According to r2SCAN meta-GGA, TmMgPb (I4/mmm) has a volume of the conventional unit cell (12 atoms) of 304.9 Å³.
According to PET-OMat-S (machine-learned potential), CrFe2Ni5 (I4/mmm) has a volume of the conventional unit cell (16 atoms) of 178.9 Å³ and a volume per atom of 11.18 Å³.
According to r²SCAN+rVV10, NdSe2 (P21/c) has a volume of the conventional unit cell of 297.0 Å³ and a number of atoms in the cell of 12.
According to DFT (PBEsol), HfZrTi2O8 (Pm) has a volume of the conventional unit cell of 220.4 Å³ and a number of formula units Z of 1.
According to PET-OMAD-S+D3(BJ) (machine-learned potential), BiN2F5 (Immm) has a volume of the conventional unit cell of 291.8 Å³ and a number of formula units Z of 2.
According to r2SCAN meta-GGA, Y2O3 (P42/mcm) has a volume of the conventional unit cell (Z = 2) of 159.5 Å³.
According to r2SCAN meta-GGA, pyrochlore Y2Hf2O7 (Fd-3m) has a volume of the conventional unit cell of 1136 Å³, a number of atoms in the cell of 88 and a volume per atom of 12.91 Å³.
According to HSE06 hybrid DFT, Cs4BeAs2 (R-3m) has a volume of the conventional unit cell (hexagonal axes) of 917.7 Å³ and a number of formula units Z of 3.